{"formula": "tetragonal CuGaSiSe4", "sg": "I-4, no. 82", "xc": "PET-OMAD-S (machine-learned potential)", "unit cell volume [Å³]": 316.1, "number of atoms in the cell": 14}
{"formula": "AlInGaBAs4", "sg": "Pm", "xc": "DFT (PBEsol)", "unit cell volume (8 atoms) [Å³]": 171.8}
{"formula": "Al", "xc": "PBE+D4", "unit cell volume (4 atoms) [Å³]": 63.25}
{"formula": "orthorhombic CsPrZnTe3", "sg": "Cmcm, no. 63", "xc": "r2SCAN+rVV10", "unit cell volume [Å³]": 900.2, "number of atoms in the cell": 24}
{"formula": "orthorhombic La2Ag3Ni3Al4", "sg": "Amm2, no. 38", "xc": "MACE-MPA-0 (machine-learned potential)", "unit cell volume (Z = 2) [Å³]": 439.5}
{"formula": "spinel MgSc2S4", "xc": "r2SCAN meta-GGA", "unit cell volume [Å³]": 1212, "number of atoms in the cell": 56}
{"formula": "InGaAl2N3Sb", "sg": "Pm", "xc": "DFT (PBEsol)", "unit cell volume (8 atoms) [Å³]": 134.2}
{"formula": "Ir4In4AlB", "sg": "C2/m", "xc": "DFT (PBEsol)", "unit cell volume [Å³]": 331.4, "number of formula units Z": 2}